Computed values

GW (G0W0@r2SCAN) predicts that LiCa2PSe [P4/mmm, No. 123] (biaxially strained by -1.5% in the (001) plane) has a theoretical smallest direct gap of 2.593 eV.
rVV10 predicts that VZr3S7Se [P3m1, No. 156] has a density of 3.917 g/cm³, a mean distance to the nearest neighbour of 2.556 Å, a lattice constant a of 3.640 Å, a lattice constant c of 23.20 Å and a mean distance from the Zr site to its 6 nearest neighbours of 2.595 Å.
r2SCAN gives Co2FePdSe6 [R3, No. 146] a mean spins with what they induce (Fe) of 2.21 μB.
PBEsol predicts that Sn2GeSi5 [P3m1, No. 156] (biaxially strained by -0.8% in the (0001) plane) (remark: without LO-TO splitting) has a top optical phonon of 451 cm-1.